First-principles data

formula & space group & theory & remark & result \\
\hline
VNi2Pd & P4/mmm, #123 & r2SCAN+rVV10 & - & cell volume (Z = 1) 48.51 Å³; volume per atom 12.13 Å³ \\
YAlTeO6 & P312 & DFT-r2SCAN & - & volume of the unit cell 106.7 Å³; number of atoms in the cell 9; volume per atom 11.86 Å³ \\
1T-platinum(IV) selenide & - & DFT (LDA) & - & cell volume 57.48 Å³; number of atoms in the cell 3; volume per atom 19.16 Å³ \\
vanadium monoarsenide & Cmcm, #63 & DFT-r2SCAN & - & cell volume V 130.9 Å³; number of formula units Z 4 \\
N2Te3O & Cc, #9 & r2SCAN+D3(BJ) & - & cell volume V (Z = 4) 480.9 Å³ \\
chalcopyrite CGSe & I-42d, #122 & DFT-PBEsol & - & cell volume 343.5 Å³; number of atoms in the cell 16; volume per atom 21.47 Å³ \\
CdHgZn2S4 & R3m, #160 & MACE-MPA-0 (machine-learned potential) & - & volume of the conventional unit cell (hexagonal axes) 560.5 Å³; number of formula units Z 3; volume per atom 23.35 Å³ \\
Cr3Si-type Mo3Sn & - & MACE-MPA-0 (machine-learned potential) & - & unit cell volume 133.0 Å³; number of formula units Z 2 \\
PdPtOCl2 & C2/c, #15 & MACE-MPA-0 (machine-learned potential) & doubtful: it relaxed to a cell whose proportions differ from the given one's by over 8% & unit cell volume (Z = 4) 441.9 Å³ \\
CsSc2InSe4 & R-3m, #166 & r2SCAN+rVV10 & - & unit cell volume (hexagonal axes) 643.7 Å³; number of atoms in the cell 24 \\
Au3Zn (R2) & - & DFT-r2SCAN & - & conventional cell volume (Z = 8) 531.8 Å³ \\
InAlP2 & C2/m, #12 & DFT-r2SCAN & - & unit cell volume (8 atoms) 147.1 Å³ \\
Ti2MnCo & Fm-3m, #225 & DFT-r2SCAN & - & unit cell volume (16 atoms) 206.2 Å³; volume per atom 12.89 Å³ \\
TiNiZn & I4mm, #107 & DFT-r2SCAN & - & conventional cell volume (6 atoms) 79.98 Å³ \\
MgCdZnO3 & P3m1, #156 & DFT-PBEsol & - & unit cell volume (6 atoms) 64.00 Å³ \\
NbIrCuAl & F-43m, #216 & optB88-vdW & - & cell volume V 239.7 Å³; number of formula units Z 4 \\
C15 LuFe2 & - & r2SCAN0 & - & unit cell volume (24 atoms) 419.3 Å³; volume per atom 17.47 Å³ \\
BaLa8CoSi6O26 & P3 & r2SCAN+U & - & unit cell volume 580.4 Å³; number of formula units Z 1 \\
Cu3CS & Pmmm, #47 & PET-OMAD-S (machine-learned potential) & - & unit-cell volume 60.85 Å³; number of atoms in the cell 5 \\
InGaNAs & Pmm2, #25 & PET-OMat-S (machine-learned potential) & - & unit cell volume (4 atoms) 77.86 Å³; volume per atom 19.47 Å³ \\
marcasite-type ruthenium diantimonide & Pnnm, #58 & PET-MAD-S 1.6 (machine-learned potential) & - & unit cell volume (6 atoms) 129.3 Å³; volume per atom 21.55 Å³ \\
La3Zn2Ga & Cmmm & r2SCAN+D3(BJ) & - & unit cell volume 312.7 Å³; number of atoms in the cell 12; volume per atom 26.05 Å³ \\
OsBr6Cl & C2/c, #15 & r2SCAN+rVV10 & - & volume of the unit cell 964.2 Å³; number of atoms in the cell 32 \\
La2Y3LiS8 & P1, #1 & DFT-HSE06 & - & volume of the conventional unit cell 301.8 Å³; number of atoms in the cell 14 \\